r2SCAN predicts that monoclinic chromium tetraphosphide in C2/c, #15 has an E_f of -0.30 eV atom⁻¹.